Calculated properties

We ran DFT-PBEsol on GaY2ScN4 (Cmmm, #65) and found that its cell volume is 202.7 Å³, its number of formula units Z is 2 and its volume per atom is 12.67 Å³.